## monoclinic PuCs2BrCl5 (Cm)
r2SCAN results
remark: doubtful: it includes the strain energy of another functional's geometry
alloy formation enthalpy from the P-3m1 parent compounds Cs2PuCl6 and Cs2PuBr6: 2.336 meV atom⁻¹